DFT results

Task: estimate the DFT-HSE06 result for InNb4Te4Se4 (No. 160).
Answer: calculated band-gap energy 1.0 eV

Q: What does DFT-r2SCAN give for Zr5MoZn4 (No. 123)?
A: The L* is 77, the a* (CIELAB colour) is 0.00, the colour coordinate b* is -1 and the C* is 1.

Task: estimate the DFT-r2SCAN result for a (110) slab of Fe3PtPd2 (No. 47) (4.3 Å slab) (remark: doubtful: it includes the strain energy of another functional's geometry).
Answer: surface energy γ 1.8 J m⁻²

Q: What does DFT-r2SCAN give for Ba7Ge(BO3)6 (No. 148) (at 300 kelvin)?
A: The κ_L is 1.2 W/(m·K), the isotopically pure lattice thermal conductivity is 1.2 W/(m·K), the lattice thermal conductivity of a polycrystal with 100 nm grains is 1.0 W/(m·K), the thermal diffusivity due to phonons is 0.61 mm²/s, the volumetric heat capacity at constant volume is 1.98 MJ/(m³ K) and the anharmonic phonon linewidth as a percentage of phonon frequency (weighted by heat capacity) is 3.1.

Task: estimate the r2SCAN+rVV10 result for HgThCl6 (R-3).
Answer: electron effective mass 1.50 m_e

Q: What does DFT-r2SCAN give for ordered Hf0.5Zr0.5Nb (No. 35)?
A: The unscreened plasma energy of the conduction electrons is 5.14 eV, the minimum unscreened plasma energy over polarizations is 4.09 eV, the lowest plasmon energy is 18.71 eV, the −ε_1/ε_2 at 633 nm is 0.68, the absorptance averaged over the solar spectrum in the opaque limit is 31 % and the VLT (10 nm film) is 33 %.

Q: What does DFT-HSE06 give for Mn substituting for Si (Mn_Si) in melt-quenched amorphous Hf18.18Si18.18O45.45N18.18 (mean of the individual site values) (remark: this method failed its lab check in oxides; a learned potential made the glass)?
A: The Hubbard correlation energy U_eff of the center with charge -1 is 1.03 eV.

Task: estimate the r2SCAN + SOC result for electron transport in enargite-type Cu3SbS4 (remark: The undoped crystal's own electrons and holes change the coefficient by 10 μV/K or more up to 10¹⁹ per cm³ at 300 K, up to 10²⁰ at 600 K and up to 10²¹ at 900 K, and the second set's often at heavier doping and lower temperature too. Those values hang on the gap, and on giving electrons and holes the same relaxation time. r2SCAN usually makes a gap too narrow. HSE06 gives these bands a gap of 0.49 eV).
Answer: maximum S²σ/τ at 300 K 11 ×10¹⁰ W/(m K² s), maximum S²σ/τ at 600 K 22 ×10¹⁰ W/(m K² s) and maximum S²σ/τ at 900 K 22 ×10¹⁰ W/(m K² s)

Q: What does DFT-r2SCAN give for PdAgZnAl (No. 216) (in the PdAgZnIn lattice)?
A: The calculated band-gap energy is 0.0 eV.

Task: estimate the DFT-r2SCAN result for BaCuZnP2 (No. 12).
Answer: number of electrons in occupied 3p states per P atom 4.5 and centre of gravity of the occupied P 3p states with respect to the Fermi energy -2.64 eV

Task: estimate the r2SCAN+rVV10 and r2SCAN result for AgInGeS4 (No. 82).
Answer: C16 -0.2 GPa

Task: estimate the DFT-r2SCAN result for Na2BSO4F3 (No. 2).
Answer: energy above the hull (EAH) 0.0 meV atom⁻¹, E_coh 4.73 eV atom⁻¹ and theoretical density 2.69 g/cm³

Task: estimate the DFT-r2SCAN result for a dilute Co impurity in θ-tantalum(III) nitride (remark: it replaces Ta).
Answer: dissolution enthalpy under solute-saturated conditions 2.01 eV, solute-induced volume change -2.7 Å³ per solute atom and magnetic moment m of the solute 1.6 μB

Q: What does DFT-r2SCAN give for MnCu5Sn2 (No. 123)?
A: The unsigned on-site spin magnetic moment (Mn, w/ SOC) is 3.81 μB and the total spin magnetic moment with spin-orbit coupling is 3.70 μB per formula unit.

Task: estimate the DFT-HSE06 result for a C–Li defect pair (C_Si–Li_i) in quartz (silicon(IV) oxide) (No. 154) (remark: C_Si–Li_i can rearrange into a lower defect).
Answer: association energy (E_F at the VBM, energy released on pairing) -0.65 eV, association energy (E_F at midgap, energy released on pairing) 0.16 eV and association energy (neutral defects, energy released on pairing) 1.87 eV

Q: What does DFT-r2SCAN give for BiInRuO6 (No. 163)?
A: The modulus of rigidity (G) is 63.0 GPa, the modulus of elasticity in tension is 159 GPa, the Poisson's ratio ν is 0.26, the theoretical density is 7.48 g/cm³, the bulk modulus is 105 GPa and the elastic anisotropy (universal index) is 0.69.

Task: estimate the r2SCAN+rVV10 result for a (100) slab of BaSnSiSe4 (No. 11) (2 Se termination above Si).
Answer: surface energy γ 0.3 J m⁻²

Q: What does r2SCAN+rVV10 shifted to the HSE06 gap give for K3GaSe3 (No. 14)?
A: The refractive index for 589 nm light polarised parallel to the b-axis is 2.12, the n (λ = 589 nm, E at 53° to a) is 2.12 and the refractive index (589 nm, 16° from c) is 2.17.

Task: estimate the r2SCAN+rVV10, without spin-orbit coupling result for SrPbSe2 (No. 166).
Answer: electron effective mass 0.27 m_e

Q: What does DFT-r2SCAN give for Y5GaAl2 (No. 140)?
A: The Fermi-level density of states is 0.68 per eV per atom.

Task: estimate the DFT-HSE06 result for the (110) surface of AgAlTeSe (Cc) (ending in Ag over Te, from the bulk band edges).
Answer: surface ionization potential (IP) 5.8 eV

Q: What does DFT-r2SCAN give for LaIr2SnGe (P4/nmm)?
A: The unscreened plasma energy of the conduction electrons is 3.54 eV, the minimum unscreened plasma energy over polarizations is 2.04 eV, the lowest plasmon energy is 15.77 eV, the −ε_1/ε_2 at 633 nm is 0.04, the absorptance averaged over the solar spectrum in the opaque limit is 46 % and the VLT (10 nm film) is 32 %.

Task: estimate the HSE06 + SOC result for electron transport in lanarkite-type Pb2O(SeO4).
Answer: maximum S²σ/τ at 300 K 5.7 ×10¹⁰ W/(m K² s), maximum S²σ/τ at 600 K 14 ×10¹⁰ W/(m K² s) and maximum S²σ/τ at 900 K 25 ×10¹⁰ W/(m K² s)

Q: What does DFT-r2SCAN give for C substituting for Si (C_Si) in zinc orthosilicate (Zn2SiO4) (No. 122) (on 1 of 8 sublattice sites)?
A: The substitutional energy is 6.1 eV.